DFT results

r2SCAN run on SrMg (Pm-3m) finished: λ = 0.32, Σλ_ν/λ for the three lowest phonon branches (ν = 1–3) = 49 %, T_c = 0.00 K, anisotropic superconducting transition temperature = 0.00 K, electronic heat capacity coefficient renormalised by electron-phonon coupling = 5.5 mJ/(K² mol of formula units), D(E_F) including both spins = 0.88 per eV per atom
r2SCAN run on hexagonal HfZr₅ (P6/mmm) finished: λ = 0.46, Σλ_ν/λ for the three lowest phonon branches (ν = 1–3) = 20 %, T_c = 0.71 K, anisotropic superconducting transition temperature = 0.69 K, T_c^McMillan = 0.80 K, Allen–Dynes T_c = 0.81 K
r2SCAN run on Ca4In2N (I41/amd) finished: λ = 0.23, Σλ_ν/λ for the three lowest phonon branches (ν = 1–3) = 16 %, T_c = 0.00 K, anisotropic superconducting transition temperature = 0.00 K, electronic heat capacity coefficient renormalised by electron-phonon coupling = 6.3 mJ/(K² mol of formula units), D(E_F) including both spins = 0.31 per eV per atom
r2SCAN run on orthorhombic TbNiGe₂ (Cmcm) finished: λ = 0.46, Σλ_ν/λ for the three lowest phonon branches (ν = 1–3) = 21 %, SC transition temperature with 4f magnetism ignored = 0.68 K, anisotropic superconducting T_c neglecting 4f magnetic moments = 0.90 K, T_c (McMillan, no 4f moments) = 0.78 K, superconducting transition temperature from the Allen–Dynes equation without 4f moments = 0.79 K
r2SCAN run on cubic Rh₂Zn₁₁ (I4̄3m) finished: λ = 0.41, Σλ_ν/λ for the three lowest phonon branches (ν = 1–3) = 12 %, T_c = 0.26 K, anisotropic superconducting transition temperature = 0.25 K, T_c^McMillan = 0.30 K, Allen–Dynes T_c = 0.30 K
r2SCAN run on hexagonal HoCuGe (P6₃mc) finished: λ = 0.12, Σλ_ν/λ for the three lowest phonon branches (ν = 1–3) = 21 %, SC transition temperature with 4f magnetism ignored = 0.00 K, anisotropic superconducting T_c neglecting 4f magnetic moments = 0.00 K, electronic heat capacity coefficient renormalised by electron-phonon coupling = 1.0 mJ/(K² mol of formula units), D(E_F) including both spins = 0.13 per eV per atom
PBEsol run on Sr4Pd5P5 (Cmcm) finished: λ = 0.36, Σλ_ν/λ for the three lowest phonon branches (ν = 1–3) = 4 %, T_c = 0.12 K, anisotropic superconducting transition temperature = 0.14 K, T_c^McMillan = 0.14 K, Allen–Dynes T_c = 0.14 K
PBEsol + SOC run on hexagonal Hf₂GaC (P6₃/mmc) finished: λ = 0.25, Σλ_ν/λ for the three lowest phonon branches (ν = 1–3) = 33 %, T_c = 0.00 K, anisotropic superconducting transition temperature = 0.00 K, electronic heat capacity coefficient renormalised by electron-phonon coupling = 3.2 mJ/(K² mol of formula units), D(E_F) including both spins = 0.27 per eV per atom
PBEsol + SOC run on hexagonal HfZr₂B₆ (P6/mmm) finished: λ = 0.12, Σλ_ν/λ for the three lowest phonon branches (ν = 1–3) = 15 %, T_c = 0.00 K, anisotropic superconducting transition temperature = 0.00 K, electronic heat capacity coefficient renormalised by electron-phonon coupling = 2.2 mJ/(K² mol of formula units), D(E_F) including both spins = 0.09 per eV per atom
r2SCAN run on tetragonal Y₃Ni₄B₄C₃ (I4/mmm) finished: λ = 0.32, Σλ_ν/λ for the three lowest phonon branches (ν = 1–3) = 14 %, T_c = 0.00 K, anisotropic superconducting transition temperature = 0.57 K, electronic heat capacity coefficient renormalised by electron-phonon coupling = 14 mJ/(K² mol of formula units), D(E_F) including both spins = 0.32 per eV per atom
r2SCAN run on NbRh3 (Pm-3m) finished: λ = 0.26, Σλ_ν/λ for the three lowest phonon branches (ν = 1–3) = 24 %, T_c = 0.00 K, anisotropic superconducting transition temperature = 0.00 K, electronic heat capacity coefficient renormalised by electron-phonon coupling = 5.9 mJ/(K² mol of formula units), D(E_F) including both spins = 0.50 per eV per atom
r2SCAN run on tetragonal MgRuSn₄ (I4/mcm) finished: λ = 0.26, Σλ_ν/λ for the three lowest phonon branches (ν = 1–3) = 14 %, T_c = 0.00 K, anisotropic superconducting transition temperature = 0.00 K, electronic heat capacity coefficient renormalised by electron-phonon coupling = 4.4 mJ/(K² mol of formula units), D(E_F) including both spins = 0.25 per eV per atom